Simulation summary

## cobalt nickel germanide (CoNiGe2) (Pmn21)
PET-OMat-S (machine-learned potential) results
unit cell volume (8 atoms): 107.6 Å³
volume per atom: 13.45 Å³